SnGeSi (space group Cm)
functional: PET-OMAD-S (machine-learned potential)
cell volume: 303.3 Å³
number of atoms in the cell: 12

CH$_{4}$N$_{2}$Te (space group P2$_{1}$2$_{1}$2, orthorhombic)
functional: rVV10
unit-cell volume (16 atoms): 223.7 Å³
volume per atom: 13.98 Å³